Calculated properties

Ag2PdI6 in P-31m by r2SCAN+rVV10 -> mean atomic volume 33.9 Å^3/atom
KCu3Te2 in C2/m by PBE -> calculated minimum direct band gap 0.40 eV